Computed values

compound, symmetry, functional, remark, bulk over shear modulus, longitudinal sound speed [km/s], transverse sound speed [km/s], mean sound speed [km/s], Debye temperature [K], minimum lattice thermal conductivity [W/(m K)]
tetragonal AgMgSe₂ (silver magnesium selenide), P4/mmm, r2SCAN meta-GGA, "metallic, and in good metals electrons carry most of the heat", 2.13, 4.50, 2.42, 2.70, 294, 0.69
rhombohedral In₄AgSbSe₈, R3m, r²SCAN+rVV10, "metallic, and in good metals electrons carry most of the heat", 4.52, 3.63, 1.50, 1.70, 169, 0.41
Sc3CuS, Cmcm, r2SCAN meta-GGA, "metallic, and in good metals electrons carry most of the heat", 1.97, 6.06, 3.34, 3.72, 412, 0.98
Na2Ba2SrAl4F20, P21/c, r2SCAN meta-GGA, -, 2.25, 5.19, 2.74, 3.06, 389, 1.1
tetragonal Hf₂AlGe₄ (hafnium aluminum germanide), P4̄m2, r2SCAN meta-GGA, "metallic, and in good metals electrons carry most of the heat", 1.78, 4.71, 2.67, 2.97, 334, 0.80
rhombohedral intermetallic BaPd₂Pt, R3̄m, r2SCAN meta-GGA, "metallic, and in good metals electrons carry most of the heat", 3.76, 3.54, 1.57, 1.77, 193, 0.50
monoclinic intermetallic Y₄Zn, C2/m, r2SCAN meta-GGA, "metallic, and in good metals electrons carry most of the heat", 1.84, 4.02, 2.26, 2.51, 243, 0.50
Cu5ZnGa2, I4/mmm, r2SCAN meta-GGA, "metallic, and in good metals electrons carry most of the heat", 4.04, 4.61, 1.99, 2.25, 289, 0.89
tetragonal intermetallic FePt₅, P4/mmm, r2SCAN meta-GGA, "metallic, and in good metals electrons carry most of the heat", 3.49, 4.21, 1.92, 2.16, 262, 0.74
C5H16NO5P, P-1, r²SCAN+rVV10, -, 2.60, 4.06, 2.05, 2.30, 344, 1.1
tetragonal intermetallic YZn₆Ga₂, P4/mmm, r2SCAN meta-GGA, "metallic, and in good metals electrons carry most of the heat", 1.95, 4.56, 2.52, 2.81, 330, 0.83
hexagonal SnTi₄SiN₂, P6̄m2, r2SCAN meta-GGA, "metallic, and in good metals electrons carry most of the heat", 1.83, 7.18, 4.04, 4.49, 565, 1.5